DFT results

monoclinic BSeCl [C2/m, No. 12] | r2SCAN+rVV10 shifted to the HSE06 gap | refractive index at long wavelengths 2.07 | electronic permittivity 4.28 | refractive index at 589 nm 2.22 | birefringence at long wavelengths 0.603 | birefringence at 589 nm 0.819 | Abbe number 6.9